{"compound": "orthorhombic Ag2Au2Zn", "space_group": "Cmc21", "method": "DFT (r2SCAN)", "real permittivity ε′ at 633 nm": -18, "optical dielectric constant (imaginary part, 633 nm)": 8.9}
{"compound": "tetragonal La2SnSe", "space_group": "I41/amd", "method": "r²SCAN+rVV10", "real permittivity ε′ at 633 nm": 4.8, "optical dielectric constant (imaginary part, 633 nm)": 8.8}
{"compound": "tetragonal Sc2TiAuO", "space_group": "P4/mmm", "method": "DFT (r2SCAN)", "real permittivity ε′ at 633 nm": 3.9, "optical dielectric constant (imaginary part, 633 nm)": 20}
{"compound": "cubic ordered V3In0.5Ga0.5", "space_group": "Pm-3", "method": "DFT (r2SCAN)", "real permittivity ε′ at 633 nm": 8.5, "optical dielectric constant (imaginary part, 633 nm)": 25}
{"compound": "cubic CrMnCoGa", "space_group": "F-43m", "method": "DFT (r2SCAN)", "real permittivity ε′ at 633 nm": 12, "optical dielectric constant (imaginary part, 633 nm)": 17}
{"compound": "orthorhombic MgZrZnGa", "space_group": "Pmmm", "method": "DFT (r2SCAN)", "real permittivity ε′ at 633 nm": 5.3, "optical dielectric constant (imaginary part, 633 nm)": 16}
{"compound": "Ta5GaAlSn", "space_group": "Fmmm", "method": "DFT (r2SCAN)", "real permittivity ε′ at 633 nm": 5.5, "optical dielectric constant (imaginary part, 633 nm)": 22}
{"compound": "YScZr2N4", "space_group": "Imma", "method": "DFT (r2SCAN)", "real permittivity ε′ at 633 nm": -4.1, "optical dielectric constant (imaginary part, 633 nm)": 0.98}
{"compound": "rhombohedral CoAuGe2", "space_group": "R-3m", "method": "DFT (r2SCAN)", "real permittivity ε′ at 633 nm": 11, "optical dielectric constant (imaginary part, 633 nm)": 18}
{"compound": "Y4AlTeSe2", "space_group": "P2/m", "method": "r²SCAN+rVV10", "real permittivity ε′ at 633 nm": 0.18, "optical dielectric constant (imaginary part, 633 nm)": 9.3}
{"compound": "Ca3AuSn3Bi2", "space_group": "P-62m", "method": "r²SCAN+rVV10", "real permittivity ε′ at 633 nm": 2.3, "optical dielectric constant (imaginary part, 633 nm)": 15}
{"compound": "tetragonal EuNi2B2C", "space_group": "I4/mmm", "method": "DFT (r2SCAN)", "real permittivity ε′ at 633 nm": 1.0, "optical dielectric constant (imaginary part, 633 nm)": 18}
{"compound": "SrCa5Zn6", "space_group": "Cmmm", "method": "DFT (r2SCAN)", "real permittivity ε′ at 633 nm": -1.5, "optical dielectric constant (imaginary part, 633 nm)": 10}
{"compound": "tetragonal SrAg8Zn4", "space_group": "I4/mmm", "method": "DFT (r2SCAN)", "real permittivity ε′ at 633 nm": -20, "optical dielectric constant (imaginary part, 633 nm)": 12}
{"compound": "tetragonal La2Zn3InGa4", "space_group": "P-4m2", "method": "DFT (r2SCAN)", "real permittivity ε′ at 633 nm": 2.2, "optical dielectric constant (imaginary part, 633 nm)": 28}
{"compound": "orthorhombic TmPdGa2", "space_group": "Cmcm", "method": "DFT (r2SCAN)", "real permittivity ε′ at 633 nm": -2.4, "optical dielectric constant (imaginary part, 633 nm)": 18}